## (100) ZrGe<sub>8</sub>Si<sub>3</sub>Se<sub>24</sub> surface (P1), slab: large
the study of adsorption in HSE06 (starting from r2SCAN+rVV10's structures) results
HSE06 adsorption energy of CO: -0.61 eV